First-principles data

compound  symmetry  functional  result
monoclinic Sr2HfZrO6 (strontium hafnium zirconium oxide)  C2/m  PBE  unit cell volume 281.1 Å³; number of formula units Z 2; volume per atom 14.05 Å³
hexagonal BaAuSi (barium gold silicide)  P6_3/mmc  r2SCAN  unit cell volume 163.0 Å³; number of atoms in the cell 6